Computed values

We ran LDA+U on SnGeTi₂O₈ [P3] and found that its volume of the unit cell is 249.3 Å³ and its number of formula units Z is 1.

We ran revPBE on GaKF₄ [I-4m2] and found that its volume of the unit cell is 232.7 Å³, its number of formula units Z is 2 and its volume per atom is 19.39 Å³.

We ran r²SCAN+rVV10 on HgBr2 [Pnma] and found that its volume of the unit cell (12 atoms) is 380.4 Å³.

We ran DFT-PBEsol on VMnWReTa₄ [Pmm2] and found that its volume of the unit cell is 371.0 Å³ and its number of formula units Z is 3.

We ran DFT-PBE on simple cubic Sb and found that its volume of the unit cell is 30.22 Å³ and its number of atoms in the cell is 1.

When SnSr₂Se₅ [P2₁2₁2] is calculated with DFT-PBEsol, the volume of the unit cell (Z = 8) is 1681 Å³.

When WCo [P-6m2] is calculated with DFT-PBE, the volume of the unit cell is 27.07 Å³ and the number of atoms in the cell is 2.

When ScOBr [Pmmn] is calculated with r²SCAN+D4, the volume of the unit cell is 122.2 Å³, the number of formula units Z is 2 and the volume per atom is 20.36 Å³.